Simulation summary

With r²SCAN, we obtain for SrMgF4 (I41/a) a nearest-neighbour bond length d(Mg–F) of 1.90 Å and a nearest-neighbour bond length d(Sr–F) of 2.48 Å.

Calculations on hexagonal NbInS₂ (P6̄m2) with r²SCAN yield a Vzz(In) of 3.61 ×10²¹ V/m², an indium electric field gradient (EFG) asymmetry parameter of 0.00, an absolute value of the nuclear quadrupole coupling constant of indium of 67.3 MHz, a highest-frequency In NQR line of 11.2 MHz, a Vzz(Nb) of -4.89 ×10²¹ V/m² and a niobium electric field gradient (EFG) asymmetry parameter of 0.00.

With r²SCAN, we obtain for La4O4SeS2 (Amm2) an elastic constant C44 of 47.5 GPa, an elastic constant C55 of 12.4 GPa and an elastic constant C66 of 49.5 GPa.

With HSE, we obtain for monoclinic potassium tetrafluorocobaltate(II) (C2/m) a calculated bandgap energy of 5.03 eV.

Calculations on electrons as charge carriers in monoclinic SnGaInO₅ (P2/m) with r²SCAN+SOC yield a Seebeck coefficient at 600 K and a carrier concentration of 1e+18 cm⁻³ of -408 μV K⁻¹, a Seebeck coefficient at 600 K and a carrier concentration of 1e+19 cm⁻³ of -217 μV K⁻¹ and a Seebeck coefficient at 600 K and a carrier concentration of 1e+20 cm⁻³ of -73 μV K⁻¹.

With r²SCAN, we obtain for K2Pb(OH)6 (R-3) a dE_g/dP of 26.4 meV/GPa, a calculated V(dE_g/dV) of -0.97 eV, a calculated V(∂Eg^dir/∂V) of -0.97 eV and a K of 36.8 GPa.

Calculations on monoclinic Pt₂CdK₂O₆ (C2/m) with r²SCAN yield a K 3p orbital occupancy per atom of 5.9, a mean energy of the filled potassium 3p states measured from the valence band edge of -13.02 eV, a Cd 4d orbital occupancy per atom of 9.9, a mean energy of the filled cadmium 4d states measured from the valence band edge of -6.73 eV, a Pt 5d orbital occupancy per atom of 7.7 and a mean energy of the filled platinum 5d states measured from the valence band edge of -3.43 eV.

With G₀W₀@r²SCAN (with r²SCAN's spin-orbit coupling added), we obtain for cubic barium iodide (Fm3̄m) a calculated minimum direct band gap (G0W0+SOC) of 5.68 eV and a calculated offset of the smallest direct gap above the band gap in G0W0 with SOC of 0.00 eV.